Simulation summary

cubic Ag (#225) | revPBE | cell volume (4 atoms): 74.46 Å³
orthorhombic TiMnFe2Sb2 (#25) | GGA-PBE | unit-cell volume (6 atoms): 104.9 Å³ | volume per atom: 17.48 Å³
tetragonal SiWO5 (#107) | GGA-PBEsol | cell volume: 207.4 Å³ | number of formula units Z: 2
rhombohedral BaLa2Ru (#160) | GGA-PBEsol | unit-cell volume (hexagonal axes, Z = 3): 435.5 Å³
cubic Sr8MgAl3Nb4O24 (#221) | r²SCAN | unit cell volume (40 atoms): 481.6 Å³ | volume per atom: 12.04 Å³
orthorhombic BaCuO2 (#63) | PET-OMAD-S (machine-learned potential) | cell volume: 259.5 Å³ | number of atoms in the cell: 16
Zn2V2Nb2O9 (P-3c1) | PBE+U | unit cell volume: 355.2 Å³ | number of atoms in the cell: 30 | volume per atom: 11.84 Å³
monoclinic Rb3CaCu2F9 (#5) | r2SCAN+U | volume of the conventional unit cell (Z = 2): 453.0 Å³
cubic ScN | HSE | unit-cell volume (8 atoms): 90.44 Å³
monoclinic BaSi3P2S4 (#5) | r2SCAN+rVV10 | volume of the unit cell (Z = 2): 454.0 Å³
W3Se3S2Te (Cm) | r2SCAN+D3(BJ) | volume of the conventional unit cell (18 atoms): 368.8 Å³ | volume per atom: 20.49 Å³
monoclinic Sr2IrCdIn (#8) | HSE12s | unit cell volume: 583.7 Å³ | number of atoms in the cell: 20
NiV2O6 (P21/c) | r2SCAN+U | unit cell volume: 183.2 Å³ | number of formula units Z: 2
β-Mn-type Mo3Al2C | r²SCAN | volume of the unit cell: 321.8 Å³ | number of formula units Z: 4
monoclinic Mg2Ag4Si2SeS7 (#6) | r²SCAN | unit cell volume: 352.1 Å³ | number of formula units Z: 1
Ag3Cu3Sn2 (Pmm2) | PET-OMAD-S (machine-learned potential) | volume of the unit cell: 128.7 Å³ | number of atoms in the cell: 8 | volume per atom: 16.09 Å³